DFT results

| Compound | Symmetry | Theory | Result |
|---|---|---|---|
| SrBiO<sub>2</sub>Br | #63 | MACE-MPA-0 (machine-learned potential) | unit cell volume (20 atoms) 443.2 Å³ |
| ordered CdSe<sub>0.5</sub>Te<sub>0.5</sub> | #166 | SevenNet-0 (machine-learned potential) | volume of the conventional unit cell (hexagonal axes) 316.2 Å³; number of atoms in the cell 12; volume per atom 26.35 Å³ |
| Sn<sub>7</sub>C | #8 | GGA-PBEsol | unit cell volume (Z = 2) 457.8 Å³; volume per atom 28.61 Å³ |
| TiIrAl | #189 | optB86b-vdW | unit cell volume (9 atoms) 135.9 Å³ |